1. Ca12(SeO)(O2)5F12 (space group P1): r2SCAN meta-GGA volume of the unit cell 494.6 Å³, number of atoms in the cell 36
2. NiPb2 (space group P42/mnm): r2SCAN meta-GGA unit cell volume 145.9 Å³, number of formula units Z 2
3. C7H14MnO12 (space group P-1): r2SCAN+U+rVV10 unit-cell volume (68 atoms) 601.8 Å³
4. SrPbFeOsO6 (space group P1): r2SCAN meta-GGA unit cell volume (Z = 1) 122.9 Å³
5. alpha-molybdenum diboride: MACE-MPA-0 (machine-learned potential) unit cell volume (Z = 1) 26.36 Å³
6. chalcopyrite CGSe: HSEsol unit cell volume (16 atoms) 341.9 Å³, volume per atom 21.37 Å³
7. monoclinic TlAsS2 (space group P21/c): r2SCAN+rVV10 cell volume V 824.3 Å³, number of atoms in the cell 32
8. cubic Cs3Fe3Os4O16 (space group P-43m): r2SCAN+U unit cell volume (Z = 1) 528.6 Å³